DFT results

h-BN in P63/mmc, Ca on B's site by HSE -> ZPL (e⁻ capture at q = 0) 3.20 eV, Franck-Condon shift dFC for capture of an electron by a center of charge 0 0.67 eV, peak photon energy emitted if electron capture by the 0 charge state is radiative 2.53 eV, emission linewidth at 300 K for electron capture by the 0 charge state 0.68 eV
antiperovskite SnBa3O in Pm-3m by MACE-MPA-0 (machine-learned potential) -> lowest optical phonon frequency at Γ (imaginary shown as negative) 44.73 1/cm